Calculated properties

* LiO₃Re (space group R3c, #161): r²SCAN unit-cell volume (hexagonal axes, Z = 6) 299.7 Å³
* strontium zirconium trioxide (space group Amm2, #38): SevenNet-l3i5 (machine-learned potential) unit-cell volume 148.8 Å³, number of formula units Z 2
* Ga₃In₂N₈Y₃ (space group Cm, #8): PBEsol unit-cell volume (32 atoms) 390.3 Å³
* As₈Ga₃In₅ (space group C2/m, #12): MACE-MPA-0 (machine-learned potential) unit-cell volume 694.9 Å³, number of formula units Z 2
* Sr-åkermanite (distrontium magnesium disilicate): PBE0 unit-cell volume 332.6 Å³, number of formula units Z 2
* AgAu₃Pd₂₀ (space group I4/mmm, #139): PET-OMat-S (machine-learned potential) unit-cell volume (48 atoms) 754.8 Å³
* AsGaIn₃Sb₃ (space group R3m, #160): LDA unit-cell volume (hexagonal axes) 737.3 Å³, number of formula units Z 3
* ScRhSb (space group Pnma): r²SCAN unit-cell volume 230.8 Å³, number of formula units Z 4
* tungsten digermanide (space group I4/mmm, #139): optB88-vdW unit-cell volume (6 atoms) 95.30 Å³
* Sn8Sb4Br3Cl (space group R-3m): PBE unit-cell volume (hexagonal axes, 48 atoms) 1533 Å³
* O₂Sc₄Si₃Y₂ (space group I4/mmm, #139): r²SCAN unit-cell volume 409.6 Å³, number of formula units Z 2, volume per atom 18.62 Å³
* As₄CdGa₂Sn (space group I4̄2m, #121): r2SCAN+rVV10 unit-cell volume (16 atoms) 401.8 Å³
* Li4Cr2O5 (space group C2/m): r²SCAN unit-cell volume 370.9 Å³, number of atoms in the cell 44
* Br₃Li₅O (space group P4/mmm, #123): PBE unit-cell volume (Z = 1) 154.7 Å³, volume per atom 17.19 Å³
* PbFCl-type zirconium oxide sulfide: PET-OMAD-S (machine-learned potential) unit-cell volume 80.48 Å³, number of atoms in the cell 6, volume per atom 13.41 Å³
* HfTiGe2O8 (space group Immm): PET-OMAD-S (machine-learned potential) unit-cell volume 250.1 Å³, number of atoms in the cell 24, volume per atom 10.42 Å³
* ditantalum pentoxide (space group Cmmm, #65): HISS unit-cell volume (14 atoms) 190.3 Å³
* Ag₁₂GaPt₃ (space group Im3̄m, #229): PBEsol unit-cell volume (Z = 2) 516.3 Å³
* B₈Sc₃Y (space group P6/mmm, #191): PBEsol unit-cell volume 124.3 Å³, number of formula units Z 1
* clinopyroxene MgGeO3 (space group C2/c): MACE-MPA-0 (machine-learned potential) unit-cell volume 453.8 Å³, number of atoms in the cell 40
* rock-salt zinc monosulfide: PET-OMat-S+D3(BJ) (machine-learned potential) unit-cell volume (Z = 4) 127.3 Å³
* Cs2NaGeAs2 (space group Ibam): r2SCAN+rVV10 unit-cell volume (Z = 4) 752.6 Å³
* KCaCO3F (space group P-6m2): PET-OMat-S (machine-learned potential) unit-cell volume (7 atoms) 104.0 Å³, volume per atom 14.85 Å³
* MgHfIrGa (space group F-43m): r²SCAN unit-cell volume (16 atoms) 266.9 Å³